Calculated properties

[Stillinger-Weber (force field)] CdZn3S4 (11-20) in R3m, No. 160, 9.6 Å thick layer: surface energy = 1.08 J m-2
[r2SCAN+rVV10] C13H13F3O3S in Cc: distance between the nearest carbon and hydrogen atoms = 1.08 Å, distance between the nearest carbon and oxygen atoms = 1.22 Å, NN C–C separation = 1.34 Å, distance between the nearest carbon and fluorine atoms = 1.34 Å, distance between the nearest carbon and sulfur atoms = 1.71 Å